DFT results

Sr2Ge (Fm-3m), (110) surface by r2SCAN (remark: on (110), C next to Sr, H to Ge and Sr) => energy barrier for dissociating gaseous CH$_{4}$ on the surface (r²SCAN) 1.03 eV, r2SCAN E$_{act}$ for CH$_{4}$_ads dissociation 1.18 eV, transition-state energy E$_{TS}$ for dissociative adsorption of CH$_{4}$ (r²SCAN) 1.03 eV